First-principles data

r²SCAN+D3(BJ) run on W₂Mo₂S₇Se (space group #156) finished: unit-cell volume (12 atoms) = 218.8 Å³
GAM run on SrPdZnGa₂ (space group #119) finished: unit-cell volume = 218.4 Å³, number of atoms in the cell = 10
SevenNet-0 (machine-learned potential) run on MgHfO3 (space group C2/m) finished: volume of the conventional unit cell = 264.8 Å³, number of formula units Z = 4, volume per atom = 13.24 Å³
PET-OMAD-S+D3(BJ) (machine-learned potential) run on AsI3 (space group R-3) finished: cell volume V (hexagonal axes, 24 atoms) = 785.3 Å³
DFT-PBEsol run on ScInSi₂O₇ (space group #5) finished: unit-cell volume = 259.5 Å³, number of atoms in the cell = 22, volume per atom = 11.80 Å³
DFT-HSE06 run on InCdBiBr₂Cl₄ (space group #5) finished: cell volume V = 619.5 Å³, number of atoms in the cell = 18
r²SCANh run on kyawthuite (bismuth antimonate) finished: unit cell volume (Z = 4) = 312.5 Å³
DFT-PBE run on HfV₃Se₈ (space group #1) finished: unit cell volume = 256.5 Å³, number of formula units Z = 1